Calculated properties

compound	symmetry	functional	result
CuCe2CsSeS3	Cmcm	r²SCAN+rVV10 shifted to the HSE06 gap	calculated excess of the optical onset over the energy gap 0.48 eV; direct-transition absorption onset at α = 10 × 10⁴ cm⁻¹ 3.92 eV; optical absorption coefficient for vertical transitions at a wavelength of 589 nm 0.00 per μm; ideal solar cell efficiency η (thickness L = 0.5 μm, direct absorption) 9.8 %
Sc2CuAgO4	P-6m2	r2SCAN	B/G 3.32; longitudinal acoustic velocity 6.26 km s⁻¹; transverse elastic wave velocity vt 2.90 km s⁻¹; average elastic wave velocity vm 3.27 km s⁻¹; ΘD 411 K; minimum lattice thermal conductivity 1.2 W/m·K
AuPtPdBa6	P-31c	r2SCAN	B0 20 GPa
PtTi3O	Cmcm	r2SCAN	reflectivity at 450 nm 51 %; reflectivity at 550 nm 58 %; reflectivity at 633 nm 59 %; reflectivity at 650 nm 60 %